Simulation summary

[DFT-r2SCAN] cubic barium platinum germanide (BaPtGe) (P2_13): vibrational free energy at 50 K = 21 meV per atom, vibrational free energy at 100 K = 14 meV per atom, vibrational free energy at 200 K = -14 meV per atom, vibrational free energy at 298 K = -53 meV per atom, vibrational free energy at 600 K = -217 meV per atom, vibrational free energy at 1000 K = -495 meV per atom
[DFT-r2SCAN] tetragonal Fe-Pt-Cu compound Fe2Pt3Cu (P4/mmm): reflectance at 450 nm = 61 %, reflectance at 550 nm = 61 %, reflectance at 633 nm = 62 %, reflectance at 650 nm = 62 %
[r2SCAN+rVV10] tetragonal Ga2AsP (112) [zincblende (110)] with a rhombohedral BiAlO3 (11-20) overlayer: shortest interatomic distance across the interface = 1.89 Å
[HSE06 + SOC] chalcopyrite CuGaSe2 (I-42d), n-type carriers: S (600 K, doping 1e+18 cm⁻³) = -312 uV/K, S (600 K, doping 1e+19 cm⁻³) = -138 uV/K, S (600 K, doping 1e+20 cm⁻³) = -44 uV/K
[DFT-r2SCAN] hexagonal Ca-Y-Ga compound CaYGa4(0001) surface (P6/mmm): ΔE_ads of undissociated N2 at the r²SCAN level = -1.06 eV
[r2SCAN+U] Bi2MnScO6 (C2/c): volume = 13.1 Å^3/atom
[DFT-r2SCAN] half-Heusler ScPdSb, at T = 600 K: frequency at which the normalised accumulated lattice thermal conductivity for 100 nm crystallites reaches 50% = 76 cm-1, frequency at which the normalised accumulated lattice thermal conductivity for 100 nm crystallites reaches 90% = 139 cm-1
[r2SCAN+rVV10] trigonal Mg5TeSe4 (P3m1): average Bader charge of Mg = 1.64 e, average Bader charge of Te = -1.60 e, average Bader charge of Se = -1.65 e